DFT results

At the optPBE-vdW level, Ta4MoRuC2N4 in Cm shows a volume of the unit cell of 282.2 Å³ and a number of formula units Z of 2.
At the HSE06 hybrid DFT level, MgAg2GeSe4 in P1 shows a volume of the unit cell (16 atoms) of 416.8 Å³.
At the r2SCAN meta-GGA level, ZrMnAu2 in P4/nmm shows a unit cell volume of 1300 Å³ and a number of formula units Z of 18.
At the PET-OMat-S (machine-learned potential) level, RhNi6Cu in P4/mmm shows a cell volume of 90.96 Å³, a number of atoms in the cell of 8 and a volume per atom of 11.37 Å³.
At the DFT (PBE) level, TiSi3O8 in P3m1 shows a volume of the unit cell of 228.1 Å³ and a number of formula units Z of 1.
At the PW91 level, CoZrNi2Si4 in Pm shows a conventional cell volume of 108.7 Å³ and a number of atoms in the cell of 8.
According to DFT (PBE), Ba in P63/mmc has a conventional cell volume (4 atoms) of 265.5 Å³.
According to EAM (force field), body-centered cubic Ti has a unit cell volume of 35.67 Å³ and a number of atoms in the cell of 2.
According to PBE+D3(BJ), NbSSe in P-6m2 has a cell volume (12 atoms) of 231.9 Å³.
At the rVV10 level, Mg2VI6 in C2/m shows a volume of the unit cell of 611.1 Å³, a number of atoms in the cell of 18 and a volume per atom of 33.95 Å³.
According to MACE-MPA-0 (machine-learned potential), MgCdInGa3O8 in R3m has a unit cell volume (hexagonal axes) of 501.8 Å³, a number of atoms in the cell of 42 and a volume per atom of 11.95 Å³.
According to r2SCAN meta-GGA, Li2HfTeO6 in R3 has a volume of the unit cell (hexagonal axes, Z = 3) of 318.0 Å³.
At the PET-OMAD-S (machine-learned potential) level, ordered TaAs0.75P0.25 in C2 shows a unit cell volume of 266.7 Å³ and a number of atoms in the cell of 16.
According to r2SCAN meta-GGA, La3O4 in C2/m has a cell volume (Z = 4) of 508.8 Å³.
According to r²SCAN+rVV10, Li2BeGeO4 in C222_1 has a unit cell volume (32 atoms) of 304.3 Å³ and a volume per atom of 9.510 Å³.
According to MACE-MPA-0+D3(BJ) (machine-learned potential), corundum-type Ga2O3 has a cell volume V (hexagonal axes, Z = 6) of 293.6 Å³.